Computed values

Li3Ce2ZrSe6 in C2/m by r²SCAN => average QTAIM atomic volume of Li 4.1 Å3, average QTAIM atomic volume of Ce 21.0 Å3, average QTAIM atomic volume of Zr 15.1 Å3, average QTAIM atomic volume of Se 36.2 Å3
CAS2 in P-3c1 by r²SCAN => ratio of bulk to shear moduli (K/G) 2.12, compressional wave velocity 7.86 km s⁻¹, transverse elastic wave velocity vt 4.23 km s⁻¹, Debye velocity 4.72 km s⁻¹, Debye temperature (ΘD) 601 K, κL,min 1.7 W/m-K; vs experimental value: CaAl2Si2O8 (Ca-feldspar, P-1): longitudinal speed of sound = 7.05 km/s; CaAl2Si2O8 (P-1): Debye temperature = 546 K (298 K, from elastic constants); CaAl2Si2O8 (anorthite, P-1): transverse speed of sound = 3.93 km/s (polycrystal, 298 K, hot-isostatic-pressed, ambient pressure, ultrasonic interferometry)
face-centered cubic rhodium (100) on top of tetragonal silver gallium sulfide (101) by r²SCAN+rVV10 (remark: this method failed a lab check: work of separation) => separation work 2.44 J m⁻²
LaCoRu in Imma by r²SCAN => real dielectric function ε1(633 nm) 0.98, imaginary part of the dielectric constant at a wavelength of 633 nm 31
a-In0.74Sn0.2Si0.06O1.63 by r²SCAN with HSE06's shift (remark: a learned potential made the glass) => refractive index at 633 nm 2.101
CoMgO4Si in Pnma, for T = 600 K by r²SCAN+U => phonon frequency below which 50% of the heat is carried for a grain size of 100 nm 103 cm⁻¹, phonon frequency below which 90% of the heat is carried for a grain size of 100 nm 343 cm⁻¹
C32H22As2N4O2 in P-1 by r²SCAN+rVV10 shifted to the HSE06 gap => direct absorption onset at α = 1 μm⁻¹ 4.19 eV, calculated excess of the optical onset over the energy gap 0.27 eV, direct absorption onset at α = 10 μm⁻¹ 4.56 eV, direct absorption coefficient at 589 nm 0.00 per μm, ideal solar cell efficiency for a 0.5 μm thick absorber with direct absorption only 0.0 %
Co3Cr in P4/mmm, Ir_Co (next to 8 Co and 4 Cr), 1 of 24 replaced by PBEsol => substitution energy -0.22 eV
MoNb2O8 in P1 by r²SCAN => NLO coefficient d_powder 6.68 pm/V, maximum second-order NLO coefficient d for co-polarized fundamental and SH waves 9.65 pm/V, Miller δ 0.115 pm/V
Al2Am6S14Si in P3 by r²SCAN => main component Vzz of the EFG tensor at Si -0.53 ×10²¹ V/m², EFG asymmetry (Si) 0.00
InPdZr in P-62m by r²SCAN => mean interband ε″ (800–2500 nm) 29
a-As19Te81 by r²SCAN+rVV10 (remark: a learned potential made the glass; this method failed its lab check; its conductivities tend to be low) => thermal conductivity at 600 K from Allen-Feldman theory 0.135 W/m-K
La3O6Y in R-3, electrons as charge carriers by r²SCAN + spin-orbit coupling => S (300 K, doping 1e+18 cm⁻³) -429 μV K⁻¹, S (300 K, doping 1e+19 cm⁻³) -236 μV K⁻¹, S (300 K, doping 1e+20 cm⁻³) -83 μV K⁻¹, S (300 K, doping 1e+21 cm⁻³) -15 μV K⁻¹
Fm-3m GdSb(100) on Fm-3m TaN(100) by r²SCAN+rVV10 => separation work 1.44 J m⁻², minimum distance across the interface d_min 2.60 Å, V_CPD 0.994 eV
BaIrAs2 in Cmcm by r²SCAN => Ba 5p orbital occupancy per atom 6.0, mean energy of the filled barium 5p states measured from the Fermi level -13.25 eV, Ir 5d orbital occupancy per atom 8.1, mean energy of the filled iridium 5d states measured from the Fermi level -2.97 eV, As 4s orbital occupancy per atom 1.7, mean energy of the filled arsenic 4s states measured from the Fermi level -11.23 eV
tetragonal InGaAs2 (100) [zincblende (110)] on top of orthorhombic magnesium dititanate (001) by r²SCAN+rVV10 => separation work 0.516 J m⁻², minimum distance across the interface d_min 2.24 Å, dipole potential step across the interface 1.47 eV
AlGaN3Sc in P-3m1 by r²SCAN (remark: without LO-TO splitting) => highest phonon wavenumber at q = 0 (without LO–TO splitting) 768 cm⁻¹
Tl2PtBrCl5 in I4mm by r²SCAN+rVV10 => atomic volume 26.0 Å³ per atom
AlMg5Zn2 in P6_3/mmc by r²SCAN => magnitude of CQ(Al) 4.99 MHz, maximum aluminum nuclear quadrupole resonance (NQR) frequency 1.50 MHz
P-421m BaSe3(100) on R-3m Al4C3(0001) by r²SCAN+rVV10 with HSE06 band edges => valence band discontinuity ΔEv (positive if higher in the film) -1.01 eV, conduction band discontinuity ΔEc (positive if higher in the film) -1.30 eV
AgCuGeHgSe4 in I-4, temperature: 300 by HSE06 => lattice part of the thermal conductivity parallel to c at room temperature (Boltzmann transport theory, HSE06 hybrid DFT) 0.98 W/m-K
CuMn2O8P2 in P-1, for T = 300 K by r²SCAN+U => phonon frequency below which 50% of the heat is carried for a grain size of 100 nm 79 cm⁻¹, phonon frequency below which 90% of the heat is carried for a grain size of 100 nm 189 cm⁻¹
SrIn2WTe6 in P1 by r²SCAN => atomic volume 35.3 Å³ per atom
Rb2(NH3)2C2 in C2/m by r²SCAN => Rb 4p orbital occupancy per atom 6.0, centre of gravity of the occupied Rb 4p states with respect to the top of the valence band -10.54 eV, C 2p orbital occupancy per atom 3.0, centre of gravity of the occupied C 2p states with respect to the top of the valence band -0.96 eV, N 2p orbital occupancy per atom 4.4, centre of gravity of the occupied N 2p states with respect to the top of the valence band -5.07 eV
CN in Pnnm, +0.5% uniaxial strain along [010] by MACE-MPA-0+D3(BJ) (machine-learned potential) => total energy per atom referenced to zero strain 0.170 meV per atom, axial stress under uniaxial loading (tensile positive) 1.771 GPa
Cs3KSe4 (112) surface in Immm by r²SCAN+rVV10 => surface IP 3.64 eV
LiNPPa in P4/nmm by r²SCAN => N 2p orbital occupancy per atom 3.6, centre of gravity of the occupied N 2p states with respect to the top of the valence band -3.83 eV
CuH4O6P2 in P2_1/c by r²SCAN => E above hull 98 meV per atom, E_coh 4.24 eV per atom, mass density 2.74 g/cm^3
Ga3InS4Te2 in Cm by optPBE-vdW => calculated band gap 1.76 eV
ZrGeO4 in I41/a, Cl on O's site, in the growth that favours it most by r²SCAN with HSE06 band edges => energy of defect formation with the Fermi level at the gap centre 2.20 eV
Hf3MoZn2 in Cmmm by r²SCAN => intrinsic resistivity at 300 K 80.3 uOhm cm
Sc2Si4V3 (001) surface in P4_12_12, terminated by a half layer of V over Sc by r²SCAN => shift of the outer V atoms toward the vacuum, relative to the slab midplane -0.14 Å